DFT results

At the r2SCAN level, the Sr-Pt-Sn compound Sr2PtSn2 (No. 12) shows an interband ε2 (3 eV) of 9.3 and an interband ε2 (5 eV) of 5.4.
At the r2SCAN level, LaYMg2 (Fm-3m) shows an interband ε2 (3 eV) of 11 and an interband ε2 (5 eV) of 3.6.